compound  space group  functional  optical anisotropy Δn  n  experiment
TeO2  P21/c  r2SCAN, of the electrons alone, at long wavelengths  0.341  2.189  TeO2 (phase not stated): refractive index 2.26 (at 633 nm, circularly polarised light); TeO2 (tellurite, Pbca): size of the birefringence 0.35 (single crystal, at 671 nm)
NaScSe2  R-3m  r2SCAN, of the electrons alone, at long wavelengths  0.465  2.517  -
RuAsP  Pmn21  r2SCAN, of the electrons alone, at long wavelengths  0.578  4.322  -
hexagonal LaBr3  -  r2SCAN, of the electrons alone  0.091  2.049  LaBr3 (P63/m): refractive index 2.05 (Ce-doped)
matlockite-type PbIF  -  r2SCAN, of the electrons alone, at long wavelengths  0.373  2.340  -
Li2BeF4  Pnma  r2SCAN, of the electrons alone, at long wavelengths  0.011  1.287  Li2BeF4 (rhombohedral, R-3): size of the birefringence 0.006, refractive index 1.3
ScGaN2  Pmc21  r2SCAN, of the electrons alone, at long wavelengths  0.037  2.437  -
cubic K2SiF6  Fm-3m  r2SCAN, of the electrons alone, at long wavelengths  0.000  1.376  refractive index 1.3391 (I1_1 type, at 589 nm)